Within DFT (r2SCAN), CaSc2HfO6 (R3) (remark: signs depend on the cell's orientation) is found to have a piezoelectric coefficient d11 of -1.9 pC/N, a piezoelectric coefficient d14 of 1.1 pC/N, a piezoelectric coefficient d15 of 2.8 pC/N, a piezoelectric coefficient d22 of 0.4 pC/N, a piezoelectric coefficient d31 of -0.5 pC/N and a piezoelectric coefficient d33 of 3.9 pC/N.

ZnAlPS (R3m, No. 160) was studied in DFT (r2SCAN) (remark: signs depend on the cell's orientation), where its piezoelectric coefficient d15 equals 0.4 pC/N, its piezoelectric coefficient d22 equals -0.2 pC/N, its piezoelectric coefficient d31 equals 0.1 pC/N and its piezoelectric coefficient d33 equals 1.3 pC/N.

Within DFT (r2SCAN), Ag2HgGeS4 (Pc, No. 7) (remark: signs depend on the cell's orientation) is found to have a piezoelectric coefficient d11 of -12.1 pC/N, a piezoelectric coefficient d12 of 8.1 pC/N, a piezoelectric coefficient d13 of 6.3 pC/N, a piezoelectric coefficient d15 of 4.8 pC/N, a piezoelectric coefficient d24 of -5.1 pC/N and a piezoelectric coefficient d26 of 20.1 pC/N.

PdP2S6 (C2, No. 5) was studied in r2SCAN+rVV10 and r2SCAN (remark: signs depend on the cell's orientation), where its piezoelectric coefficient d34 equals -1.6 pC/N and its piezoelectric coefficient d36 equals 0.1 pC/N.

BiZnO3 (R3, No. 146) was studied in DFT (r2SCAN) (remark: signs depend on the cell's orientation), where its piezoelectric coefficient d11 equals -9.7 pC/N, its piezoelectric coefficient d14 equals 17.7 pC/N, its piezoelectric coefficient d15 equals -25.7 pC/N, its piezoelectric coefficient d22 equals 3.4 pC/N, its piezoelectric coefficient d31 equals -3.9 pC/N and its piezoelectric coefficient d33 equals -0.9 pC/N.

Within DFT (r2SCAN), Mg2Si5N8 (Cc, No. 9) (remark: signs depend on the cell's orientation) is found to have a piezoelectric coefficient d31 of 0.4 pC/N, a piezoelectric coefficient d32 of 0.9 pC/N, a piezoelectric coefficient d33 of -1.1 pC/N and a piezoelectric coefficient d35 of 1.4 pC/N.

ordered MgTe0.5S0.5 (R3m, No. 160) was studied in r2SCAN+rVV10 and r2SCAN (remark: signs depend on the cell's orientation), where its piezoelectric coefficient d15 equals -5.8 pC/N, its piezoelectric coefficient d22 equals -2.7 pC/N, its piezoelectric coefficient d31 equals -2.2 pC/N and its piezoelectric coefficient d33 equals 5.6 pC/N.

Within r2SCAN+rVV10 and r2SCAN, YAuSe2 (Pmn2_1, No. 31) (remark: signs depend on the cell's orientation) is found to have a piezoelectric coefficient d15 of 16.9 pC/N, a piezoelectric coefficient d24 of -35.5 pC/N, a piezoelectric coefficient d31 of 10.1 pC/N, a piezoelectric coefficient d32 of -8.1 pC/N and a piezoelectric coefficient d33 of 4.0 pC/N.